Q: What does r2SCAN+rVV10 give for YCo₂Si₂ in I4/mmm?
A: The average DOS within approximately ±0.2 eV of the Fermi level is 0.458 states/eV per atom.